DFT results

| Crystal | Symmetry | Method | Remark | Result |
|---|---|---|---|---|
| NbMo₃S₈ | No. 187 | GFN1-xTB (tight binding) | doubtful: it relaxed to a cell whose proportions differ from the given one's by over 8% | unit-cell volume (12 atoms) 208.6 Å³ |
| Cu₂BCl₆ | No. 72 | r2SCAN+U+rVV10 | - | cell volume 836.6 Å³; number of atoms in the cell 36 |
| Al₈Ga₂P₄SbAs₅ | No. 5 | PBEsol | - | unit cell volume 896.3 Å³; number of atoms in the cell 40 |
| MgCu₂GeSe₄ | No. 82 | SevenNet-l3i5 (machine-learned potential) | - | cell volume 374.1 Å³; number of formula units Z 2; volume per atom 23.38 Å³ |
| yttrium hexaboride (YB₆) | No. 221 | r2SCAN | - | unit cell volume 68.39 Å³; number of formula units Z 1; volume per atom 9.770 Å³ |
| VPtGeSi | No. 99 | PET-OMat-S (machine-learned potential) | - | conventional cell volume (4 atoms) 59.03 Å³ |
| PdPtNi₆ | No. 225 | r2SCAN | - | conventional cell volume 380.7 Å³; number of formula units Z 4; volume per atom 11.90 Å³ |
| terbium monobromide (TbBr) | No. 166 | optB86b-vdW | - | unit cell volume (hexagonal axes, 12 atoms) 361.2 Å³ |